Simulation summary

| compound | symmetry | theory | remark | result |
|---|---|---|---|---|
| Ba2Sc2O5 | Ima2 | DFT-r2SCAN | - | electron effective mass me* along the c direction 0.72 mₑ; conduction-band effective mass along b 0.89 mₑ; electron effective mass along the a axis 0.89 mₑ |
| Fe₅Co₂ | R3̄m | DFT-r2SCAN | - | maximum ρλ over the transport axes 13.3 ×10⁻¹⁶ Ω m²; spin polarization of the current 79 % |
| ZnBeTe₂ | I4̄2d | HSE06+D3 | - | atomic volume 24.2 A^3/atom |
| Sc₃RuPd₂Ge₃ | Amm2 | DFT-r2SCAN | - | Sc 3d electron count per atom (filled states) 1.8; occupied Sc 3d band centre relative to EF -2.10 eV; Ru 4d electron count per atom (filled states) 7.5; occupied Ru 4d band centre relative to EF -2.26 eV; Pd 4d electron count per atom (filled states) 9.2; occupied Pd 4d band centre relative to EF -3.65 eV |
| Be2SnSiP4 | I-4 | DFT-r2SCAN | - | hole polaron coupling constant α 0.17; Fröhlich coupling constant αe 0.17 |
| Sr₃SiO | Imma | r2SCAN + spin-orbit coupling | The undoped crystal's own electrons and holes change the coefficient by 10 μV/K or more up to 10¹⁸ per cm³ at 600 K and up to 10¹⁹ at 900 K, and the second set's often at heavier doping and lower temperature too. Those values hang on the gap, and on giving electrons and holes the same relaxation time. r2SCAN usually makes a gap too narrow. HSE06 gives these bands a gap of 0.58 eV | intrinsic a-axis conductivity per unit relaxation time (σa/τ) at T = 300 K 0.00079 ×10¹⁸ per Ω m s; intrinsic a-axis conductivity per unit relaxation time (σa/τ) at T = 600 K 0.097 ×10¹⁸ per Ω m s; intrinsic a-axis conductivity per unit relaxation time (σa/τ) at T = 900 K 0.65 ×10¹⁸ per Ω m s; b-axis electrical conductivity per relaxation time σ/τ of the undoped material at 300 K 0.00070 ×10¹⁸ per Ω m s; b-axis electrical conductivity per relaxation time σ/τ of the undoped material at 600 K 0.096 ×10¹⁸ per Ω m s; b-axis electrical conductivity per relaxation time σ/τ of the undoped material at 900 K 0.64 ×10¹⁸ per Ω m s |
| Li₈Cu₈B₉C₃₀N₉I₁₆ | P2 | DFT-HSE06 | - | calculated minimum direct band gap 0.92 eV; calculated electronic band gap Eg with SOC included 0.92 eV |
| Mg₄HgS₅ | I4̄ | DFT-r2SCAN | - | elastic shear modulus 20 GPa; Young's modulus 53 GPa |